Simulation summary

| Crystal | Symmetry | Method | Result |
|---|---|---|---|
| Rb4InU3O12 | I4/mmm, #139 | r2SCAN+U | unit-cell volume (40 atoms) 632.4 Å³ |
| TiRhAl2 | P4/mmm, #123 | DFT (PBEsol) | unit cell volume 58.19 Å³; number of atoms in the cell 4 |